Computed values

We ran r2SCAN on Au2CuPS4 [P1, triclinic] and found that its elastic constant (C44) is 27.2 GPa, its elastic constant (C55) is 24.4 GPa, its elastic constant (C66) is 18.0 GPa, its elastic constant (C14) is 2.2 GPa, its elastic constant (C15) is 4.4 GPa and its elastic constant (C16) is 7.5 GPa. We ran r2SCAN on Co5P3Y [Pnma, orthorhombic] and found that its elastic constant (C11) is 346 GPa, its elastic constant (C12) is 127 GPa, its elastic constant (C13) is 118 GPa, its elastic constant (C22) is 313 GPa, its elastic constant (C23) is 128 GPa and its elastic constant (C33) is 374 GPa.